| formula | symmetry | theory | remark | formation energy from the elements [eV per atom] |
|---|---|---|---|---|
| Pd₆Sn₂Sb | P6̄2m | DFT (r2SCAN) | - | -0.50 |
| BiInTeSe | R3m | SevenNet-0 (machine-learned potential) | doubtful: it relaxed to a cell whose proportions differ from the given one's by over 8% | -0.34 |
| Mn₃CrO₆ | Ia3̄ | r2SCAN+U | - | -2.13 |
| TaAg2 | Immm | LAK | doubtful: it includes the strain energy of another functional's geometry | 0.60 |
| Zn₃STe₂ | Cmc2₁ | r2SCAN+D3(BJ) | doubtful: it includes the strain energy of another functional's geometry | -0.67 |
| Cs2Zr(AsO4)2 | P-3 | DFT (r2SCAN) | - | -2.19 |
| La2Zn5Ga3 | Ibam | DFT (r2SCAN) | - | -0.54 |
| UMoC2 | Pnma | DFT (r2SCAN) | - | -0.38 |
| MgSiSe3 | R-3 | DFT (LDA) | - | -0.60 |
| In₂SeS₂ | I4₁md | r2SCAN+rVV10 | - | -0.67 |
| Mg3HgO4 | P4/mmm | DFT (r2SCAN) | - | -2.16 |
| SrInPaO₅ | C2/c | DFT (r2SCAN) | - | -3.02 |
| AgInBi | F4̄3m | r2SCAN+rVV10 | - | 0.07 |
| Ni₈Pt₂Ge | C2/m | DFT (r2SCAN) | - | -0.11 |
| MoAl₅ | R32 | DFT (r2SCAN) | - | -0.26 |
| GeTa₂O₇ | C2/c | r2SCAN+rVV10 | - | -2.72 |